DFT results

r²SCAN+rVV10 gives monoclinic LiGa(BO3)(OH)·H2O in Cc a modulus of rigidity of 20.7 GPa, a modulus of elasticity of 52.8 GPa, a Poisson ratio of 0.28, a theoretical density of 2.44 g/cm3, a modulus of hydrostatic compression of 27.2 GPa and a Ranganathan–Ostoja-Starzewski anisotropy index of 4.6.

r²SCAN+rVV10 predicts that Tl2Hg3S4 in C2/c has a modulus of rigidity of 14.2 GPa, a modulus of elasticity of 36.3 GPa, a Poisson ratio of 0.28, a theoretical density of 8.26 g/cm3, a modulus of hydrostatic compression of 25.7 GPa and a Ranganathan–Ostoja-Starzewski anisotropy index of 0.91.

r²SCAN gives Zr3MnAl3Si2 in P-62m a modulus of rigidity of 77.8 GPa, a modulus of elasticity of 194 GPa, a Poisson ratio of 0.25, a theoretical density of 5.11 g/cm3, a modulus of hydrostatic compression of 127 GPa and a Ranganathan–Ostoja-Starzewski anisotropy index of 0.36.

r²SCAN predicts that hexagonal BaCu4Ga6 in P-6m2 has a modulus of rigidity of 40.8 GPa, a modulus of elasticity of 105 GPa, a Poisson ratio of 0.28, a theoretical density of 7.29 g/cm3, a modulus of hydrostatic compression of 81.1 GPa and a Ranganathan–Ostoja-Starzewski anisotropy index of 0.06.

r²SCAN predicts that TiVRh in Cmmm has a modulus of rigidity of 79.5 GPa, a modulus of elasticity of 206 GPa, a Poisson ratio of 0.30, a theoretical density of 7.76 g/cm3, a modulus of hydrostatic compression of 169 GPa and a Ranganathan–Ostoja-Starzewski anisotropy index of 0.25.

r²SCAN predicts that tetragonal LaMg4Zn8 in I4/mmm has a modulus of rigidity of 49.2 GPa, a modulus of elasticity of 119 GPa, a Poisson ratio of 0.21, a theoretical density of 5.52 g/cm3, a modulus of hydrostatic compression of 68.7 GPa and a Ranganathan–Ostoja-Starzewski anisotropy index of 0.20.

r²SCAN predicts that tetragonal MgCrPd6 in P4/mmm has a modulus of rigidity of 53.6 GPa, a modulus of elasticity of 144 GPa, a Poisson ratio of 0.34, a theoretical density of 9.92 g/cm3, a modulus of hydrostatic compression of 155 GPa and a Ranganathan–Ostoja-Starzewski anisotropy index of 1.3.

r²SCAN predicts that hexagonal Y2MnIr3 in P6_3/mmc has a modulus of rigidity of 62 GPa and a modulus of elasticity of 167 GPa.

r²SCAN+U gives monoclinic Mg8V5O16 in C2/m a modulus of rigidity of 95 GPa and a modulus of elasticity of 235 GPa.

r²SCAN predicts that trigonal Mg4CdTe5 in P3m1 has a modulus of rigidity of 13 GPa and a modulus of elasticity of 36 GPa.

r²SCAN predicts that tetragonal LaPt2In2 in I4/mmm has a modulus of rigidity of 17.5 GPa, a modulus of elasticity of 50.0 GPa, a Poisson ratio of 0.42, a theoretical density of 11.1 g/cm3, a modulus of hydrostatic compression of 109 GPa and a Ranganathan–Ostoja-Starzewski anisotropy index of 0.50.

r²SCAN+U predicts that triclinic MgMnF5 in P-1 has a modulus of rigidity of 38 GPa and a modulus of elasticity of 95 GPa.

r²SCAN gives orthorhombic CoRh5Ga6 in Immm a modulus of rigidity of 68.8 GPa, a modulus of elasticity of 185 GPa, a Poisson ratio of 0.35, a theoretical density of 10.3 g/cm3, a modulus of hydrostatic compression of 199 GPa and a Ranganathan–Ostoja-Starzewski anisotropy index of 0.36.

r²SCAN gives monoclinic KEuP4O12 in P2_1 a modulus of rigidity of 36.8 GPa, a modulus of elasticity of 88.7 GPa, a Poisson ratio of 0.20, a theoretical density of 3.47 g/cm3, a modulus of hydrostatic compression of 49.0 GPa and a Ranganathan–Ostoja-Starzewski anisotropy index of 0.37.

r²SCAN gives cubic Ti2MoGa in Fm-3m a modulus of rigidity of 59 GPa and a modulus of elasticity of 157 GPa.

r²SCAN gives tetragonal ZrNi2Ge2 in I4/mmm a modulus of rigidity of 62.5 GPa, a modulus of elasticity of 166 GPa, a Poisson ratio of 0.33, a theoretical density of 8.02 g/cm3, a modulus of hydrostatic compression of 162 GPa and a Ranganathan–Ostoja-Starzewski anisotropy index of 0.14.

r²SCAN+U predicts that orthorhombic Cd3Ni2Mn3O8 in C222 has a modulus of rigidity of 64 GPa and a modulus of elasticity of 169 GPa.

r²SCAN gives monoclinic Bi2O5 in C2/c a modulus of rigidity of 49 GPa and a modulus of elasticity of 126 GPa.

r²SCAN gives orthorhombic La3Gd5O12 in I2_12_12_1 a modulus of rigidity of 51.7 GPa, a modulus of elasticity of 137 GPa, a Poisson ratio of 0.33, a theoretical density of 6.94 g/cm3, a modulus of hydrostatic compression of 133 GPa and a Ranganathan–Ostoja-Starzewski anisotropy index of 0.16.

r²SCAN+rVV10 gives orthorhombic Sc5SbSe4 in Immm a modulus of rigidity of 46 GPa and a modulus of elasticity of 116 GPa.

r²SCAN+rVV10 gives tetragonal La5PS4 in I4/mmm a modulus of rigidity of 45.4 GPa, a modulus of elasticity of 116 GPa, a Poisson ratio of 0.27, a theoretical density of 5.51 g/cm3, a modulus of hydrostatic compression of 85.6 GPa and a Ranganathan–Ostoja-Starzewski anisotropy index of 1.9.

r²SCAN predicts that tetragonal Ti2FeGe2 in P4/mbm has a modulus of rigidity of 88.1 GPa, a modulus of elasticity of 219 GPa, a Poisson ratio of 0.24, a theoretical density of 6.56 g/cm3, a modulus of hydrostatic compression of 140 GPa and a Ranganathan–Ostoja-Starzewski anisotropy index of 0.54.

r²SCAN gives Mg2IrAl3 in P63/mmc a modulus of rigidity of 60.6 GPa, a modulus of elasticity of 153 GPa, a Poisson ratio of 0.26, a theoretical density of 5.36 g/cm3, a modulus of hydrostatic compression of 107 GPa and a Ranganathan–Ostoja-Starzewski anisotropy index of 0.14.

r²SCAN predicts that monoclinic BP3N6 in P2_1/c has a modulus of rigidity of 146 GPa, a modulus of elasticity of 347 GPa, a Poisson ratio of 0.19, a theoretical density of 3.26 g/cm3, a modulus of hydrostatic compression of 188 GPa and a Ranganathan–Ostoja-Starzewski anisotropy index of 0.44.

r²SCAN gives monoclinic SrNb4O8 in Cm a modulus of rigidity of 97.9 GPa, a modulus of elasticity of 246 GPa, a Poisson ratio of 0.25, a theoretical density of 5.93 g/cm3, a modulus of hydrostatic compression of 163 GPa and a Ranganathan–Ostoja-Starzewski anisotropy index of 0.23.

r²SCAN+rVV10 predicts that trigonal In7As5Te3 in P3m1 has a modulus of rigidity of 22 GPa and a modulus of elasticity of 57 GPa.

r²SCAN gives monoclinic CuAuSeS3 in P2_1/m a modulus of rigidity of 25.6 GPa, a modulus of elasticity of 64.2 GPa, a Poisson ratio of 0.25, a theoretical density of 5.87 g/cm3, a modulus of hydrostatic compression of 36.0 GPa and a Ranganathan–Ostoja-Starzewski anisotropy index of 2.3.

r²SCAN gives orthorhombic Er3Ru4Si12 in Cmce a modulus of rigidity of 104 GPa, a modulus of elasticity of 256 GPa, a Poisson ratio of 0.23, a theoretical density of 6.89 g/cm3, a modulus of hydrostatic compression of 159 GPa and a Ranganathan–Ostoja-Starzewski anisotropy index of 0.05.

r²SCAN predicts that tetragonal CaIrAuGa2 in P4/nmm has a modulus of rigidity of 17.0 GPa, a modulus of elasticity of 48.5 GPa, a Poisson ratio of 0.42, a theoretical density of 9.79 g/cm3, a modulus of hydrostatic compression of 104 GPa and a Ranganathan–Ostoja-Starzewski anisotropy index of 1.5.

r²SCAN predicts that VFeIrGa in F-43m has a modulus of rigidity of 78.6 GPa, a modulus of elasticity of 210 GPa, a Poisson ratio of 0.34, a theoretical density of 11.6 g/cm3, a modulus of hydrostatic compression of 214 GPa and a Ranganathan–Ostoja-Starzewski anisotropy index of 1.8.

r²SCAN predicts that orthorhombic LaYPdPt in Amm2 has a modulus of rigidity of 27.5 GPa, a modulus of elasticity of 74.7 GPa, a Poisson ratio of 0.36, a theoretical density of 9.25 g/cm3, a modulus of hydrostatic compression of 87.9 GPa and a Ranganathan–Ostoja-Starzewski anisotropy index of 0.40.

r²SCAN+rVV10 gives CaLa3Se4 in Cmmm a modulus of rigidity of 37.2 GPa, a modulus of elasticity of 94.8 GPa, a Poisson ratio of 0.27, a theoretical density of 5.82 g/cm3, a modulus of hydrostatic compression of 69.7 GPa and a Ranganathan–Ostoja-Starzewski anisotropy index of 2.2.